First-principles data

orthorhombic K2LiInAs2 [Cmce], antisite In on the Li sublattice (In_Li) by r2SCAN+rVV10 with HSE06 band edges (remark: further charges may be stable) -> E(+/2+) - E_VBM 1.14 eV, E_CBM - E(+/2+) 0.27 eV, E(0/+) - E_VBM 1.32 eV, E_CBM - E(0/+) 0.10 eV
cinnabar-type HgSe [P3221], O on Se's site by HSE06 -> E(2+/3+) - E_VBM 0.02 eV, E_CBM - E(2+/3+) 1.40 eV
trigonal BaAg2S2 [P-3m1], native S interstitial (S_i) by r2SCAN with HSE06 band edges -> E(2−/0) - E_VBM 1.73 eV, E_CBM - E(2−/0) 0.24 eV
tetragonal tritin tetroxide [P4_2/mbc], N on the O site (N_O), site multiplicity 8, Wyckoff letter h, frac. coords 0.1 0.62 0 by HSE06 (remark: further charges may be stable) -> E(−/0) - E_VBM 0.45 eV, E_CBM - E(−/0) 1.90 eV
trigonal BiGaTeO6 [P312], antisite Bi on the Ga sublattice (Bi_Ga) by r2SCAN with HSE06 band edges (remark: further charges may be stable) -> E(0/2+) - E_VBM 1.21 eV, E_CBM - E(0/2+) 2.38 eV
Rb2Na3ReO6 [C2/m], Mg on Na's site, site 4h at 0 0.17 0.5 by r2SCAN with HSE06 band edges (remark: further charges may be stable) -> E(0/+) - E_VBM 2.51 eV, E_CBM - E(0/+) 1.03 eV
wolframite-type MgMoO4 [P2/c], Co on Mg's site by r2SCAN with HSE06 band edges (remark: further charges may be stable) -> E(2+/3+) - E_VBM 0.67 eV, E_CBM - E(2+/3+) 3.27 eV, E(+/2+) - E_VBM 0.98 eV, E_CBM - E(+/2+) 2.97 eV, E(0/+) - E_VBM 1.88 eV, E_CBM - E(0/+) 2.07 eV
Lu2O2(O2) [C2/m], F on O's site, site 4i at 0.15 0 0.85 by r2SCAN with HSE06 band edges -> E(−/+) - E_VBM 1.85 eV, E_CBM - E(−/+) 4.08 eV
monoclinic AgGaTeSe [Cc], F on the Te site (F_Te) by r2SCAN+rVV10 with HSE06 band edges -> E(−/+) - E_VBM 0.82 eV, E_CBM - E(−/+) 0.48 eV
monoclinic ordered Sr0.75Ca0.25HfO3 [Pm], Sr monovacancy (V_Sr), Wyckoff 1b, (x, y, z) = (0.5, 0.5, 0.44) by HSE06 -> E(+/2+) - E_VBM 0.48 eV, E_CBM - E(+/2+) 5.43 eV, E(2−/−) - E_VBM 0.95 eV, E_CBM - E(2−/−) 4.96 eV
orthorhombic ordered Sr0.5Ca0.5CO3 [Pmc2_1], La on the Ca site (La_Ca) by r2SCAN with HSE06 band edges (remark: further charges may be stable) -> E(−/+) - E_VBM 5.06 eV, E_CBM - E(−/+) 1.73 eV
tetragonal AgBiF4 [P4/mmm], S on the F site (S_F) by DD-RSH-CAM -> E(−/0) - E_VBM 3.12 eV, E_CBM - E(−/0) 2.98 eV
tetragonal Zn3P2S8 [P-4n2], Al on the Zn site (Al_Zn), site multiplicity 4, Wyckoff letter h, frac. coords 0 0.5 0.02 by r2SCAN with HSE06 band edges -> E(−/+) - E_VBM 2.36 eV, E_CBM - E(−/+) 1.10 eV, E(2−/−) - E_VBM 3.02 eV, E_CBM - E(2−/−) 0.44 eV
orthorhombic ordered Mg0.75Hg0.25Se [Pmn2_1], Se monovacancy (V_Se), Wyckoff position 2a (0, 0.18, 0.37) by DD-RSH-CAM (remark: further charges may be stable) -> E(0/2+) - E_VBM 1.97 eV, E_CBM - E(0/2+) 1.32 eV
hexagonal lanthanum fluoride selenide [P6_3/mmc], antisite Se on the F sublattice (Se_F) by HSE06 -> E(2+/3+) - E_VBM 0.53 eV, E_CBM - E(2+/3+) 2.10 eV, E(+/2+) - E_VBM 0.54 eV, E_CBM - E(+/2+) 2.09 eV, E(−/+) - E_VBM 1.59 eV, E_CBM - E(−/+) 1.04 eV
monoclinic aluminum selenide [Cc], antisite Al on the Se sublattice (Al_Se), Wyckoff position 4a (0.15, 0.25, 0.89) by r2SCAN+rVV10 with HSE06 band edges (remark: further charges may be stable) -> E(−/0) - E_VBM 1.64 eV, E_CBM - E(−/0) 1.33 eV
orthorhombic Li2PdO2 [Immm], Pd monovacancy (V_Pd) by r2SCAN with HSE06 band edges (remark: further charges may be stable) -> E(−/0) - E_VBM 0.93 eV, E_CBM - E(−/0) 2.27 eV, E(2−/−) - E_VBM 1.92 eV, E_CBM - E(2−/−) 1.28 eV
rocksalt strontium oxide, F on the O site (F_O) by DD-RSH-CAM (remark: further charges may be stable) -> E(0/+) - E_VBM 6.36 eV, E_CBM - E(0/+) 0.02 eV
a-Ge33.33O66.67, P on the Ge site (P_Ge), site-to-site average by r2SCAN (remark: the same calculation in HSE06 failed its lab check; a learned potential made the glass) -> E(0/+) - E_VBM 3.68 eV, E(−/0) - E_VBM 3.27 eV, E(−/+) - E_VBM 3.47 eV
w-aluminum nitride, Ni interstitial (Ni_i) by DD-RSH-CAM -> E(+/2+) - E_VBM 3.31 eV, E_CBM - E(+/2+) 3.16 eV, E(0/+) - E_VBM 5.02 eV, E_CBM - E(0/+) 1.45 eV, E(−/0) - E_VBM 6.44 eV, E_CBM - E(−/0) 0.03 eV
InAlP2 [I-42d], P on Al's site by HSE06 -> E(+/2+) - E_VBM 1.32 eV, E_CBM - E(+/2+) 1.04 eV, E(0/+) - E_VBM 1.36 eV, E_CBM - E(0/+) 1.00 eV, E(−/0) - E_VBM 2.27 eV, E_CBM - E(−/0) 0.09 eV
tetragonal AgCu2NbSe4 [P-42m], F on the Se site (F_Se) by r2SCAN+rVV10 with HSE06 band edges -> E(0/+) - E_VBM 1.28 eV, E_CBM - E(0/+) 0.74 eV
tetragonal LaAgOTe [P4/nmm], Te monovacancy (V_Te) by HSE06 -> E(0/2+) - E_VBM 0.54 eV, E_CBM - E(0/2+) 1.85 eV, E(−/0) - E_VBM 1.82 eV, E_CBM - E(−/0) 0.58 eV
monoclinic CaGe4O9 [C2], La on the Ca site (La_Ca) by r2SCAN with HSE06 band edges -> E(−/+) - E_VBM 4.46 eV, E_CBM - E(−/+) 0.71 eV
rhombohedral La3YO6 [R-3], Mg on the La site (Mg_La) by HSE06 -> E(+/2+) - E_VBM 0.63 eV, E_CBM - E(+/2+) 4.75 eV, E(−/+) - E_VBM 1.23 eV, E_CBM - E(−/+) 4.15 eV
monoclinic Ge(SeO3)2 [P2_1/c], C on the O site (C_O), Wyckoff 4e, x = 0.28, y = 0.16, z = 0.98 by r2SCAN with HSE06 band edges -> E(2−/−) - E_VBM 4.03 eV, E_CBM - E(2−/−) 1.80 eV
orthorhombic Cd3SeS2 [Fdd2], antisite Se on the Cd sublattice (Se_Cd), Wyckoff 16b, (x, y, z) = (0.01, 0.08, 0.5) by HSE06 -> E(+/2+) - E_VBM 0.36 eV, E_CBM - E(+/2+) 1.53 eV, E(0/+) - E_VBM 0.59 eV, E_CBM - E(0/+) 1.30 eV
natrotantite (Na2Ta4O11), antisite Na on the Ta sublattice (Na_Ta), Wyckoff 6b, (x, y, z) = (0, 0, 0) by DD-RSH-CAM -> E(−/0) - E_VBM 2.36 eV, E_CBM - E(−/0) 3.84 eV, E(4−/−) - E_VBM 2.68 eV, E_CBM - E(4−/−) 3.52 eV
triclinic Al17O21N3 [P1], C on the O site (C_O), Wyckoff position 1a (0.15, 0.9, 0.17) by HSE06 (remark: further charges may be stable) -> E(2+/4+) - E_VBM 1.04 eV, E_CBM - E(2+/4+) 4.83 eV, E(+/2+) - E_VBM 1.09 eV, E_CBM - E(+/2+) 4.78 eV, E(0/+) - E_VBM 1.81 eV, E_CBM - E(0/+) 4.06 eV
monoclinic antimony sulfate [P2_1/c], Zr on the Sb site (Zr_Sb), Wyckoff 4e, x = 0.12, y = 0.2, z = 0.44 by HSE06 -> E(0/+) - E_VBM 4.14 eV, E_CBM - E(0/+) 1.44 eV, E(−/0) - E_VBM 4.75 eV, E_CBM - E(−/0) 0.83 eV
orthorhombic ordered Sr0.5Ca1.5Ge [Pmc2_1], Ho on the Ca site (Ho_Ca), Wyckoff position 2a (0, 0.33, 0.37) by r2SCAN with HSE06 band edges (remark: 4f levels left out) -> E(0/+) - E_VBM 0.81 eV, E_CBM - E(0/+) 0.01 eV
triclinic Sc11Nb3O24 [P1], Nb monovacancy (V_Nb), Wyckoff position 1a (0.39, 0.68, 0.84) by HSE06 -> E(2+/3+) - E_VBM 1.12 eV, E_CBM - E(2+/3+) 3.68 eV, E(−/0) - E_VBM 1.58 eV, E_CBM - E(−/0) 3.21 eV, E(5−/−) - E_VBM 2.04 eV, E_CBM - E(5−/−) 2.76 eV